First-principles data

Cd2BiAsS6 (P-31c) / PET-MAD-S 1.6 (machine-learned potential) / unit cell volume 503.1 Å³ / number of atoms in the cell 20